Calculated properties

Within r2SCAN meta-GGA, ZrCu<sub>2</sub>P<sub>2</sub> (space group #164) is found to have an electron-phonon coupling parameter λ<sub>ep</sub> of 0.13, a share of the total EPC constant due to the three lowest-frequency phonon branches of 19 %, a superconducting critical temperature T<sub>c</sub> of 0.00 K, a superconducting critical temperature T<sub>c</sub> (anisotropic calculation) of 0.00 K, a γ (with electron-phonon mass enhancement) of 1.5 mJ/(K² mol of formula units) and a total DOS at the Fermi level (both spins) of 0.11 per eV per atom.
Within r2SCAN meta-GGA, Ti<sub>4</sub>N<sub>5</sub> (space group #87) is found to have an electron-phonon coupling parameter λ<sub>ep</sub> of 1.01, a share of the total EPC constant due to the three lowest-frequency phonon branches of 53 %, a superconducting critical temperature T<sub>c</sub> of 13 K, a superconducting critical temperature T<sub>c</sub> (anisotropic calculation) of 16 K, a superconducting transition temperature from the McMillan formula of 15 K and a superconducting transition temperature from the Allen–Dynes formula of 16 K.
BaZn<sub>2</sub>Sn<sub>2</sub> (space group #129) was studied in PBEsol with spin–orbit coupling, where its electron-phonon coupling parameter λ<sub>ep</sub> equals 0.43, its share of the total EPC constant due to the three lowest-frequency phonon branches equals 25 %, its superconducting critical temperature T<sub>c</sub> equals 0.23 K, its superconducting critical temperature T<sub>c</sub> (anisotropic calculation) equals 0.32 K, its superconducting transition temperature from the McMillan formula equals 0.29 K and its superconducting transition temperature from the Allen–Dynes formula equals 0.29 K.